crystal, symmetry, theory, ΔE_mix vs. F-43m HfIrSb and F-43m HfIrBi [meV atom⁻¹]
BiIr2Hf2Sb, "P-4m2, no. 115", DFT-r2SCAN, 2.951